DFT results

Q: What does r²SCAN+rVV10 give for Ag$_2$InCl$_5$ in Cm, no. 8?
A: The cell volume per atom is 25.7 Å³ per atom.

Q: What does GGA-PBEsol give for Ag$_5$Li$_3$ in P4/mmm, no. 123 ((110) plane strained biaxially by +1%, remaining dimensions unchanged)?
A: The density of states within about 0.2 eV of the Fermi energy is 0.341 states/eV per atom, the strain energy E$_s$ is 0.677 meV per atom and the mean in-plane stress (negative in compression) is 0.904 GPa.

Q: What does r²SCAN give for HfGeSe in P4/nmm, no. 129?
A: The modulus of elasticity in shear is 79.3 GPa, the Young modulus is 194 GPa, the Poisson's ratio is 0.22, the D$_{calc}$ is 9.71 g/cc, the bulk modulus is 117 GPa and the universal anisotropy index A^U is 0.25.
Experimentally, it has a density of 9.8 g/cm³ (tetragonal, X-ray density from lattice parameters).

Task: estimate the Boltzmann equation in r²SCAN result for LaP$_2$ in Cc, no. 9.
Answer: off-diagonal fraction κ$_{OD}$/κ$_L$ at 300 K (BTE, r2SCAN) 4.64 %, lattice thermal conductivity anisotropy ratio κ$_{max}$/κ$_{min}$ at 300 K (BTE, r2SCAN) 1.20, lattice contribution to the thermal conductivity along the least conducting axis at 300 K, calculated by solving the BTE with the r²SCAN functional 2.66 W/(m·K), mean phonon Γ/ω at 300 K (r2SCAN BTE) 1.66 % and average κ$_L$ at 300 K (BTE, r2SCAN) 2.96 W/(m·K)

Task: estimate the r²SCAN+rVV10 result for HfTe in P4/nmm, no. 129.
Answer: Hf-site V$_{zz}$ 10.1 ×10²¹ V/m², asymmetry parameter η of the Hf EFG tensor 0.00, absolute value of the nuclear quadrupole coupling constant of hafnium 826 MHz, highest zero-field quadrupole resonance frequency of the Hf nuclei 177 MHz, Te-site V$_{zz}$ 12.1 ×10²¹ V/m² and asymmetry parameter η of the Te EFG tensor 0.00

Task: estimate the r²SCAN shifted to the HSE06 gap result for NaGdP2S6 in P-1.
Answer: direct absorption onset at α = 1 μm⁻¹ 3.58 eV, computed offset of the absorption onset above the band gap 0.09 eV, direct absorption onset at α = 10 μm⁻¹ 4.30 eV, direct contribution to the absorption coefficient at 589 nm 0.00 per μm and ideal solar conversion efficiency of a 0.5 micron thick PV cell without phonon-assisted absorption 0.9 %

Q: What does r²SCAN give for HfTiAs$_2$ in R3m, no. 160?
A: The ρλ product along the least favorable axis is 134 ×10⁻¹⁶ Ω m².

Q: What does HSE06 give for La$_2$NBi(100) in P4/nmm, no. 129 (9.5 Å thick film)?
A: The computed E$_g$ is 0.89 eV.

Q: What does r²SCAN with HSE06 band edges give for interstitial Ni in ZrO2 in P42/nmc (remark: further charges may be stable)?
A: The number of unpaired electrons in the +2 charge state is 2, the number of unpaired electrons in the +1 charge state is 1 and the number of unpaired electrons in the 0 charge state is 0.00.

Task: estimate the r²SCAN result for La$_6$Zn$_7$ in R$\bar{3}$m, no. 166.
Answer: interband contribution to ε$_2$ at 3 eV 9.7 and interband contribution to ε$_2$ at 5 eV 6.0

Q: What does r²SCAN+U+rVV10 give for Rb$_3$Mo$_2$Cl$_9$ in P6$_3$/mmc, no. 194?
A: The upper limit of the phonon spectrum is 352 cm^-1, the average phonon frequency is 149 cm^-1, the θ$_D$ (from mean phonon frequency) is 285 K, the maximum phonon gap is 33 cm^-1, the ZPVE is 27.6 meV per atom and the c$_v$ at 298 K is 0.429 J/g·K.

Task: estimate the r²SCAN result for Sc$_4$ZnAl$_3$ in R$\bar{3}$m, no. 166.
Answer: ħω_p 3.5 eV, rms Fermi velocity √⟨v_F²⟩ 0.45 ×10⁶ m/s, ħω_ln 19 meV, α²F(ω)/ω-weighted RMS phonon energy 24 meV, product λ⟨ω²⟩ of electron-phonon coupling strength and mean-square phonon energy 100 meV² and energy below which phonons contribute 50% of the EPC constant λ 22 meV

Task: estimate the HSE06 result for a P substitutional on S in RhSF in P3m1, no. 156.
Answer: transition level ε(1+/0) measured from the VBM 0.10 eV, transition level ε(1+/0) measured down from the CBM 1.95 eV, transition level ε(0/1−) measured from the VBM 1.07 eV and transition level ε(0/1−) measured down from the CBM 0.98 eV

Q: What does r²SCAN give for RbGdO$_2$ in R$\bar{3}$m, no. 166?
A: The mean Rb Bader volume is 23.5 Å3, the mean Gd Bader volume is 15.1 Å3 and the mean O Bader volume is 16.1 Å3.

Task: estimate the r²SCAN+rVV10 result for Ba$_5$SbP$_2$ in I4/mcm, no. 140.
Answer: ρλ product along the least favorable axis 523 ×10⁻¹⁶ Ω m² and spin polarization of the current 89 %

Q: What does r²SCAN give for A-site-ordered perovskite SrCu$_3$Ru$_4$O$_{12}$ (remark: may be too low, without LO-TO splitting)?
A: The upper limit of the phonon spectrum is 615 cm^-1.

Q: What does r²SCAN give for SrPd$_4$GaSn$_2$ in R$\bar{3}$m, no. 166?
A: The N(E$_F$) is 0.42 per eV per atom.

Q: What does r²SCAN+U give for double perovskite Bi$_2$NiMnO$_6$ in P2$_1$/c, no. 14?
A: The magnetic moment per atom is 0.50 Bohr magnetons per atom.
In the lab, Bi2NiMnO6 (monoclinic double perovskite, C2) shows a saturation moment per atom of 0.41 μB (ceramic, 5 K, magnetic hysteresis loop).

Q: What does r²SCAN, with independent particles give for Fe6Si2B in P-62m?
A: The extinction coefficient k of the film at 193 nm is 2.07 and the film RI at 193 nm is 2.11.

Q: What does r²SCAN+rVV10 give for PdNaPSe4 in I4/mcm?
A: The average Bader charge of Na is 0.87 e, the average Bader charge of Pd is 0.20 e, the average Bader charge of P is 0.50 e and the average Bader charge of Se is -0.39 e.

Q: What does r²SCAN give for Bi$_2$MgO$_4$(001) in C2/m, no. 12 (O-terminated, with Bi beneath)?
A: The mean tensile surface stress (τ$_{11}$ + τ$_{22}$)/2 is 0.4 N/m.

Q: What does r²SCAN+SOC give for conduction electrons in SrCdBi$_2$ in I4/mmm, no. 139 (remark: The undoped crystal's own electrons and holes change the coefficient by 10 μV/K or more up to 10²⁰ per cm³ at 300 K, up to 10²⁰ at 600 K and up to 10²¹ at 900 K, and the second set's often at heavier doping and lower temperature too. Those values hang on the overlap, and on giving electrons and holes the same relaxation time. r2SCAN can close a real gap. HSE06 gives these bands no gap)?
A: The S (300 K, doping 1e+18 cm⁻³) is -90 μV/K, the S (300 K, doping 1e+19 cm⁻³) is -90 μV/K, the S (300 K, doping 1e+20 cm⁻³) is -84 μV/K and the S (300 K, doping 1e+21 cm⁻³) is -19 μV/K.

Q: What does r²SCAN give for TaNbFe$_2$ in Fm$\bar{3}$m, no. 225?
A: The bulk elastic modulus is 193 GPa.

Task: estimate the r²SCAN+SOC result for electrons in Ca3MoO6 in R-3.
Answer: S (600 K, doping 1e+18 cm⁻³) -759 μV/K, S (600 K, doping 1e+19 cm⁻³) -560 μV/K, S (600 K, doping 1e+20 cm⁻³) -362 μV/K and S (600 K, doping 1e+21 cm⁻³) -168 μV/K